Within r2SCAN+U, rock salt MnO is found to have a unit cell volume (Z = 4) of 87.60 Å³ and a volume per atom of 10.95 Å³.

Within DFT (PBEsol), La2Pt8Cu2Al3Ga (space group Pm) is found to have a unit cell volume of 272.0 Å³ and a number of formula units Z of 1.

Within HSE06 hybrid DFT, Ti2MnF9 (space group P-3m1) is found to have a unit cell volume of 185.6 Å³ and a number of atoms in the cell of 12.

SmAg2Ge2 (space group I4/mmm) was studied in r2SCAN meta-GGA, where its unit-cell volume (Z = 2) equals 199.8 Å³.

Ho2MgTiO6 (space group P21/c) was studied in HSE06 hybrid DFT, where its cell volume V equals 222.2 Å³, its number of formula units Z equals 2 and its volume per atom equals 11.11 Å³.

LiI3 (space group C2) was studied in r2SCAN+D4, where its unit cell volume (8 atoms) equals 308.0 Å³.

Within DFT (PBE), LaCoIr2Si2 (space group Cmmm) is found to have a cell volume of 193.2 Å³, a number of atoms in the cell of 12 and a volume per atom of 16.10 Å³.

Within DFT-LDA, Cu2MgSiS4 (space group I-42m) is found to have a unit cell volume of 283.2 Å³ and a number of atoms in the cell of 16.

Na9Ni7Al12O36 (space group C2/m) was studied in r2SCAN meta-GGA, where its cell volume equals 1318 Å³ and its number of formula units Z equals 2.

Within r2SCAN+rVV10, PbSnSe2 (space group Pmc2_1) is found to have a volume of the unit cell of 222.8 Å³ and a number of atoms in the cell of 8.

Within r2SCAN+rVV10, Cs2NaBiCl6 (space group P-3m1) is found to have a volume of the conventional unit cell (Z = 1) of 311.4 Å³ and a volume per atom of 31.14 Å³.

ZnGaGeAs3 (space group P2221) was studied in r2SCAN meta-GGA, where its unit cell volume (Z = 4) equals 542.9 Å³.

Within r2SCAN+U, NbV3O8 (space group Cmmm) is found to have a unit cell volume of 250.3 Å³, a number of atoms in the cell of 24 and a volume per atom of 10.43 Å³.

ordered In0.5Al0.5O (space group P6_3/mmc) was studied in DFT-LDA, where its unit cell volume equals 91.08 Å³, its number of atoms in the cell equals 8 and its volume per atom equals 11.38 Å³.

Within DFT (PBE), rock salt ZrC is found to have a conventional cell volume (Z = 4) of 105.3 Å³.

Within r2SCANh, FeB-type TiSi is found to have a volume of the unit cell of 116.8 Å³ and a number of atoms in the cell of 8.